First-principles data

* trigonal BaZnBe2(BO3)2F2 [P-3, trigonal]: r²SCAN isochoric heat capacity C_V at T = 50 K 31 J/(mol K), isochoric heat capacity C_V at T = 100 K 87 J/(mol K), isochoric heat capacity C_V at T = 200 K 168 J/(mol K), isochoric heat capacity C_V at T = 298 K 220 J/(mol K), isochoric heat capacity C_V at T = 600 K 297 J/(mol K), isochoric heat capacity C_V at T = 1000 K 328 J/(mol K)
* FeRhIr6 [P4/mmm]: r²SCAN energy above the convex hull 25 meV/atom, cohesive energy 6.65 eV/atom, density of states at the Fermi level 0.84 per eV per atom, γ_bare 15.76 mJ/(mol K²), crystallographic density D_x 19.55 g/cm³, ΔE_f with SOC -0.058 eV/atom
* triclinic Ta2NiGe [P-1, triclinic]: r²SCAN energy above the convex hull 65 meV/atom, cohesive energy 6.46 eV/atom, density of states at the Fermi level 0.67 per eV per atom, γ_bare 6.32 mJ/(mol K²), crystallographic density D_x 13.51 g/cm³, ΔE_f with SOC -0.349 eV/atom
* AgCu2Pt [P-6m2]: GGA-PBEsol S_298.15 150.52 J/(mol K)
* tetragonal Sr2Ag [I4/mcm, tetragonal]: r²SCAN energy above the convex hull 31 meV/atom, cohesive energy 2.32 eV/atom, density of states at the Fermi level 0.81 per eV per atom, γ_bare 5.76 mJ/(mol K²), crystallographic density D_x 4.10 g/cm³
* monoclinic WGeAs [C2/m, monoclinic]: a learned potential, harmonic, on a structure that the potential relaxed and DFT didn't upper edge divided by lower edge of the lowest-frequency gap in the phonon spectrum computed with a machine-learning force field (1 without a gap) 1, ZPE (MLIP) 34.3 meV/atom, vibrational entropy at 298 K from a machine-learning potential 90.3 J/(mol K)
* Sc2VInC [P4/mmm]: r²SCAN energy above the convex hull 46 meV/atom, cohesive energy 5.19 eV/atom, density of states at the Fermi level 0.28 per eV per atom, γ_bare 3.30 mJ/(mol K²), crystallographic density D_x 5.21 g/cm³
* trigonal IrCo4Ni3 [P3m1, trigonal], (11-20) slab, 3.8 Å film: PBEsol+DMFT electronic specific heat coefficient 212.00 mJ/(mol K²)
* tetragonal SmRh4B4 [P4_2/nmc, tetragonal]: r²SCAN isochoric heat capacity C_V at T = 50 K 41.4 J/(mol K), isochoric heat capacity C_V at T = 100 K 95.4 J/(mol K), isochoric heat capacity C_V at T = 200 K 157.5 J/(mol K), isochoric heat capacity C_V at T = 298 K 186.3 J/(mol K), isochoric heat capacity C_V at T = 600 K 213.3 J/(mol K), isochoric heat capacity C_V at T = 1000 K 220.5 J/(mol K)
* Ca2IrNi3P4 [P-4m2], at 16 GPa: PBEsol+DMFT electronic specific heat coefficient 12.40 mJ/(mol K²)
* tetragonal HfGeO4 [I4_1/amd, tetragonal]: r²SCAN isochoric heat capacity C_V at T = 50 K 13.8 J/(mol K), isochoric heat capacity C_V at T = 100 K 45.0 J/(mol K), isochoric heat capacity C_V at T = 200 K 86.4 J/(mol K), isochoric heat capacity C_V at T = 298 K 108.6 J/(mol K), isochoric heat capacity C_V at T = 600 K 135.6 J/(mol K), isochoric heat capacity C_V at T = 1000 K 144.0 J/(mol K)
* hexagonal Zr2S [P6_3/mmc, hexagonal]: PET-OMAD-S (machine-learned potential) S_298.15 88.77 J/(mol K)
* cubic BaZr3O4F6 [Fm-3m, cubic]: r²SCAN S_vib at 50 K 14 J/(mol K), S_vib at 100 K 63 J/(mol K), S_vib at 200 K 182 J/(mol K), S_vib at 298 K 284 J/(mol K), S_vib at 600 K 501 J/(mol K), S_vib at 1000 K 672 J/(mol K)
* MgZn17In [R3m]: r²SCAN energy above the convex hull 62 meV/atom, cohesive energy 1.50 eV/atom, density of states at the Fermi level 0.30 per eV per atom, γ_bare 13.3 mJ/(mol K²), crystallographic density D_x 6.98 g/cm³
* hexagonal Ni2SnSb [P-6m2, hexagonal], +1.2% biaxial strain in the (0001) plane: PBEsol+DMFT electronic specific heat coefficient 6.048 mJ/(mol K²)
* Sr3Mg7Ag4 [C2/m]: r²SCAN energy above the convex hull 26 meV/atom, cohesive energy 2.24 eV/atom, density of states at the Fermi level 0.52 per eV per atom, γ_bare 17.2 mJ/(mol K²), crystallographic density D_x 4.00 g/cm³
* orthorhombic Ni2B [Fddd, orthorhombic]: r²SCAN energy above the convex hull 24 meV/atom, cohesive energy 5.43 eV/atom, density of states at the Fermi level 0.62 per eV per atom, γ_bare 4.41 mJ/(mol K²), crystallographic density D_x 8.31 g/cm³; vs observed: Ni2B (CuAl2 type, I4/mcm): density = 7.9 g/cm³
* Co2AlSi [Fm-3m], +1.6% biaxial strain in the (110) plane: PBEsol+DMFT electronic specific heat coefficient 22.324 mJ/(mol K²)
* TiMnCu4Ga2 [P4/mmm]: r²SCAN energy above the convex hull 43 meV/atom, cohesive energy 3.84 eV/atom, density of states at the Fermi level 0.35 per eV per atom, γ_bare 6.56 mJ/(mol K²), crystallographic density D_x 7.84 g/cm³
* cubic ordered Sr0.875Ca0.125 [Fm-3m, cubic]: r²SCAN energy above the convex hull 14 meV/atom, cohesive energy 1.82 eV/atom, density of states at the Fermi level 0.72 per eV per atom, γ_bare 1.69 mJ/(mol K²), crystallographic density D_x 2.45 g/cm³
* cubic Th2U2N7 [Fd-3m, cubic]: r²SCAN energy above the convex hull 24 meV/atom, cohesive energy 6.77 eV/atom, density of states at the Fermi level 0.57 per eV per atom, γ_bare 14.9 mJ/(mol K²), crystallographic density D_x 10.51 g/cm³, ΔE_f with SOC -1.701 eV/atom
* tetragonal Ta4Ir5Zn [P4/mmm, tetragonal]: r²SCAN energy above the convex hull 54 meV/atom, cohesive energy 7.48 eV/atom, density of states at the Fermi level 0.73 per eV per atom, γ_bare 17.1 mJ/(mol K²), crystallographic density D_x 18.85 g/cm³, ΔE_f with SOC -0.593 eV/atom
* Sm2Cr2Fe15 [R-3m]: r²SCAN energy above the convex hull 106 meV/atom, density of states at the Fermi level 0.61 per eV per atom, γ_bare 27.2 mJ/(mol K²), crystallographic density D_x 7.79 g/cm³, total moment (4f moments not included) 36.17 μB per formula unit
* orthorhombic GaSnSe3 [Cmc2_1, orthorhombic]: r2SCAN+rVV10 energy above the convex hull 66 meV/atom, cohesive energy 3.43 eV/atom, density of states at the Fermi level 0.25 per eV per atom, γ_bare 2.95 mJ/(mol K²), crystallographic density D_x 5.35 g/cm³, ΔE_f with SOC -0.509 eV/atom